Calculated properties

monoclinic Cl6MgZn2 (C2/m), -2.25% equibiaxial strain in (001) by r2SCAN+rVV10 -> volume 20.9 Å³/atom
ZrSiO4 glass, oxygen-site vacancy (VO), average over sites, Fermi level at the valence band maximum, referenced to the O2 molecule by HSE06 (remark: this method failed its lab check; a learned potential made the glass; the carrier often lies away from the defect) -> formation energy (charge -2) 15.33 eV
tetragonal Cr2Cu5Ga3 (P4/mmm) by r²SCAN -> volume 13.1 Å³/atom
tetragonal FeGa3 (P4_2/mnm) by PBEsol+DMFT -> largest lasting moment of a d shell in the paramagnet 0.042 μB, largest instantaneous moment of a d shell 1.669 μB
triclinic B6O16Si2Sr3 (P-1), holes by HSE06+SOC (remark: The holes are so heavy that they may hop rather than move in bands, which the calculation assumes) -> Seebeck coefficient at 900 K (doping 1e+18 per cm³) 829 μV/K, Seebeck coefficient at 900 K (doping 1e+19 per cm³) 630 μV/K, Seebeck coefficient at 900 K (doping 1e+20 per cm³) 432 μV/K, Seebeck coefficient at 900 K (doping 1e+21 per cm³) 231 μV/K
tetragonal CuGaHg2S4 (I-4), aluminum on the mercury site (AlHg) (site 1 of 2), 1 in every 8 substituted by r2SCAN+rVV10 -> substitution energy -1.20 eV
rhombohedral Cl12Cs2Cu3Pa (R-3m) by r2SCAN+U+rVV10 -> formation energy -1.52 eV/atom
rhombohedral HfMn4Nb (R3m), double counting: fixed, bands: r2scan, kelvin: 600 by r2SCAN+DMFT at 600 K with a fixed double counting -> magnetic ions' share of the states at the poorer edge of the gap by DMFT, taken as 0 if there is no gap or a wide band sets it 0.00 %
Zn2SiO4 (I-42d), O vacancy by HSE06 (remark: further charges may be stable) -> transition level above valence band (+2/0) 2.90 eV, transition level below conduction band (+2/0) 1.83 eV
tetragonal InIr2SbTa2 (I-42d) by r²SCAN -> formation energy -0.56 eV/atom
tetragonal AuIn3Rh4 (P4/mmm) by r²SCAN -> volume 16.2 Å³/atom
orthorhombic F3IO(010) surface (P2_12_12_1), top layer F, then F, I and O, from the bulk band edges by r2SCAN+rVV10 -> surface ionization energy 8.30 eV